Task: estimate the r2SCAN meta-GGA result for Bi2IrO6 (Pc, #7).
Answer: 1D u_rms(Bi) at 298 K 0.082 Å, 1D u_rms(Ir) at 298 K 0.058 Å and 1D u_rms(O) at 298 K 0.093 Å

Q: What does r2SCAN+rVV10 give for Co6CuNi3Ru6 (Fmm2, #42)?
A: The magnetic moment per atom is 0.97 Bohr magnetons per atom.